Computed values

Calculations on Sr2TiSnO6 (P4/mbm) with DFT (PBE) yield a conventional cell volume of 259.3 Å³, a number of atoms in the cell of 20 and a volume per atom of 12.96 Å³.

Calculations on B1-MoN with TPSS yield a conventional cell volume (Z = 4) of 81.71 Å³.